Computed values

PbPtF4 (I4/mcm) by r2SCAN+rVV10 -> conventional cell volume (Z = 4) 375.8 Å³
Cs5Ag3 (P3m1) by DFT (PBE) -> cell volume (Z = 1) 553.9 Å³
YSc2O4 (Cmcm, orthorhombic) by DFT (r2SCAN) -> cell volume 331.8 Å³, number of atoms in the cell 28
Rb2Cd2SSe2 (C2/m, monoclinic) by r2SCAN+D3(BJ)-ATM -> unit-cell volume (Z = 2) 432.5 Å³
AuYTe2 (P3m1, trigonal) by DFT (PBEsol) -> cell volume (Z = 1) 124.9 Å³, volume per atom 31.23 Å³
YGaTe2 (Amm2, orthorhombic) by DFT (r2SCAN) (remark: doubtful: this method may have relaxed the cell to another structure than the given one) -> unit cell volume (8 atoms) 214.8 Å³
Al5GaN5P (R3, rhombohedral) by DFT (r2SCAN) -> conventional cell volume (hexagonal axes, Z = 3) 427.3 Å³
zinc telluride (ZnTe) (P6_422, hexagonal) by DFT (PBE) -> cell volume V (6 atoms) 159.9 Å³
CaCoSn3 (I4mm) by DFT (r2SCAN) -> volume of the conventional unit cell (Z = 2) 233.9 Å³
Mg4HgCd4S9 (P3m1, trigonal) by DFT (r2SCAN) -> unit cell volume (18 atoms) 436.7 Å³
Ac5OsS4 (C2/m, monoclinic) by DFT (r2SCAN) -> cell volume (20 atoms) 589.0 Å³
WTe3 (P2_1/c, monoclinic) by r2SCAN+rVV10 -> conventional cell volume (32 atoms) 889.3 Å³
Nb3SnS7Se (P3m1, trigonal) by GFN1-xTB (tight binding) (remark: doubtful: it relaxed to a cell whose proportions differ from the given one's by over 8%) -> cell volume 198.9 Å³, number of formula units Z 1
Al3GaSb2As2 (Fmm2) by DFT (PBE) -> unit cell volume 857.3 Å³, number of formula units Z 4
RbCrBrCl2 (Ibam, orthorhombic) by r2SCAN+U+rVV10 -> volume of the unit cell 518.0 Å³, number of atoms in the cell 20
Ca2Hf3S8 (C2/m, monoclinic) by DFT (r2SCAN) -> volume of the conventional unit cell 625.3 Å³, number of formula units Z 2, volume per atom 24.05 Å³